Calculated properties

MnPdNi4 (space group F-43m)
functional: r²SCAN
magnetic moment per formula unit: 6.67 μB

BiInS₂ (space group P1̄, no. 2)
functional: r²SCAN
net moment per formula unit: 0.00 μB

CaFe₄NaP₄ (space group P4/mmm, no. 123)
functional: r2SCAN+rVV10
total spin moment per formula unit: 0.00 μB

LuPtRuSc (space group F4̄3m, no. 216)
functional: r²SCAN
total spin moment per formula unit: 0.00 μB